Computed values

| compound | space group | case | functional | remark | result |
|---|---|---|---|---|---|
| Fe1 Mg14 O16 V1 | Pmmm | - | r2SCAN+U | - | E$_{f}$ -2.88 eV atom⁻¹ |
| InGaSe3 | P63/mmc | - | r²SCAN | - | theoretical density 5.616 g/cc; mean NN distance 2.597 Å; a-axis lattice constant 4.188 Å; lattice parameter c 16.41 Å; average distance from the Se site to its first coordination shell 2.678 Å |
| Cr1 O7 P2 Sr1(100) slab | P2$_{1}$/c | Sr termination above O, from the bulk band edges | r2SCAN+U | - | surface ionization energy 3.19 eV |
| HfOs on AlGaN2(000-1) | - | - | r2SCAN with HSE06 band edges | this method failed its lab check | electron injection barrier 1.63 eV; hole injection barrier 2.55 eV |